Calculated properties

RbW2I2Br5 [Fdd2] was studied in r2SCAN+U, where its volume of the conventional unit cell equals 2779 Å³ and its number of formula units Z equals 8. cubic Ta5Nb3 [Im-3m, cubic] was studied in optB86b-vdW, where its unit cell volume (16 atoms) equals 285.7 Å³. Within PET-OMAD-S (machine-learned potential), tetragonal Hf3TiRh2 [P4mm, tetragonal] is found to have a unit-cell volume of 104.2 Å³ and a number of formula units Z of 1. Within r2SCAN+rVV10, monoclinic Cs2LiMgAsTe [P2_1/m, monoclinic] is found to have a volume of the unit cell of 386.2 Å³, a number of formula units Z of 2 and a volume per atom of 32.18 Å³.